Computed values

trigonal Mg2CdZnTe4 (magnesium cadmium zinc telluride) (No. 156) by BLYP+D3(BJ) => unit cell volume (8 atoms) 257.4 Å³
trigonal RbAgTcF6 (rubidium silver technetium fluoride) (No. 163) by r2SCAN meta-GGA => unit cell volume 281.9 Å³, number of formula units Z 2